{"formula": "Sn3PF3", "sg": "R3c", "xc": "r2SCAN", "formation enthalpy [eV/atom]": -1.35}
{"formula": "tellurium monoiodide (TeI)", "sg": "C2/m, #12", "xc": "r2SCAN+rVV10", "formation enthalpy [eV/atom]": -0.05, "lab value": "TeI (α, P-1): formation enthalpy -7.95 kJ/mol (298.15 K, vapour pressure)"}
{"formula": "GePBr7", "sg": "R3, #146", "xc": "r2SCAN+rVV10", "formation enthalpy [eV/atom]": -0.40}
{"formula": "CsTi2Cl7", "sg": "I41/amd", "xc": "r2SCAN+U+rVV10", "formation enthalpy [eV/atom]": -2.01}
{"formula": "actinium oxyiodide (AcOI)", "sg": "Pnma, #62", "xc": "PBE", "formation enthalpy [eV/atom]": -2.61}
{"formula": "Zn2SSe", "sg": "Ima2", "xc": "PET-MAD-S 1.6 (machine-learned potential)", "formation enthalpy [eV/atom]": -0.94}
{"formula": "NbTaW2", "sg": "Cmm2, #35", "xc": "PET-OMat-S (machine-learned potential)", "formation enthalpy [eV/atom]": -0.04}
{"formula": "Nb4WSi3", "sg": "I4/mcm, #140", "xc": "PBE", "formation enthalpy [eV/atom]": -0.60}
{"formula": "Cs3Ba5Au10Sn2", "sg": "R-3m, #166", "xc": "PBE", "formation enthalpy [eV/atom]": -0.61}
{"formula": "Ca3Ag3TlP2", "sg": "P-62m, #189", "xc": "PBEsol", "formation enthalpy [eV/atom]": -0.64}
{"formula": "Mg2AgAl", "sg": "I4/mmm, #139", "xc": "r2SCAN", "formation enthalpy [eV/atom]": -0.05}
{"formula": "Au2CuIn", "sg": "P3m1, #156", "xc": "PBEsol", "formation enthalpy [eV/atom]": 0.06}
{"formula": "magnesium metagermanate (MgGeO3)", "sg": "C2/m, #12", "xc": "PBEsol", "formation enthalpy [eV/atom]": -2.25, "lab value": "MgGeO3 (phase not stated): formation enthalpy -1208.3 kJ/mol (298 K)"}
{"formula": "Zr2Ge", "sg": "I4/mcm, #140", "xc": "PBEsol", "formation enthalpy [eV/atom]": -0.81}
{"formula": "CoNi3Al4", "sg": "Im-3m, #229", "xc": "PET-OMat-S (machine-learned potential)", "formation enthalpy [eV/atom]": -0.63}
{"formula": "NbNiIr", "sg": "Pmmn", "xc": "r2SCAN", "formation enthalpy [eV/atom]": -0.33}
{"formula": "TlMo6S8", "sg": "R-3, #148", "xc": "r2SCAN", "formation enthalpy [eV/atom]": -0.77}
{"formula": "Cs2Cu2SnSe4", "sg": "Cm, #8", "xc": "HSE06", "formation enthalpy [eV/atom]": -0.71}
{"formula": "Ba3PtS5", "sg": "P6_3/mcm, #193", "xc": "r2SCAN+rVV10", "formation enthalpy [eV/atom]": -1.65}
{"formula": "Ta3CAs2", "sg": "P6_3/mmc, #194", "xc": "PBEsol", "formation enthalpy [eV/atom]": -0.66}
{"formula": "SnSi3", "sg": "P3m1, #156", "xc": "PET-MAD-S 1.6 (machine-learned potential)", "formation enthalpy [eV/atom]": 0.15}
{"formula": "Ni2ZrSb", "sg": "Fm-3m", "xc": "PBE", "formation enthalpy [eV/atom]": -0.42}
{"formula": "CsLaZr2O6", "sg": "Pmc2_1, #26", "xc": "PBEsol", "formation enthalpy [eV/atom]": -3.22}
{"formula": "NaInS2", "sg": "I4_1/amd, #141", "xc": "r2SCAN+rVV10", "formation enthalpy [eV/atom]": -1.06}
{"formula": "Zr4NiPd", "sg": "I422, #97", "xc": "r2SCAN", "formation enthalpy [eV/atom]": -0.38}
{"formula": "Li3PdHF2", "sg": "P4mm, #99", "xc": "r2SCAN", "formation enthalpy [eV/atom]": -1.91}
{"formula": "LaGaSi", "sg": "I4_1md, #109", "xc": "r2SCAN", "formation enthalpy [eV/atom]": -0.81}
{"formula": "Ga(OH)F2", "sg": "Cc, #9", "xc": "r2SCAN+rVV10", "formation enthalpy [eV/atom]": -2.28}
{"formula": "LiFe2Br6", "sg": "Pnnm, #58", "xc": "r2SCAN+U+rVV10", "formation enthalpy [eV/atom]": -0.91}
{"formula": "KFePdF6", "sg": "F-43m", "xc": "r2SCAN+U", "formation enthalpy [eV/atom]": -2.31}
{"formula": "ZrRuSi", "sg": "F-43m", "xc": "r2SCAN", "formation enthalpy [eV/atom]": -0.45}
{"formula": "SrPd2Cd2", "sg": "I4/mmm", "xc": "r2SCAN+rVV10", "formation enthalpy [eV/atom]": -0.41}